First-principles data

| Compound | Space group | Method | Mean electron mass [m_e] |
|---|---|---|---|
| strontium scandium rhodium oxide (Sr2ScRhO5) | #36 | DFT-r2SCAN | 1.80 |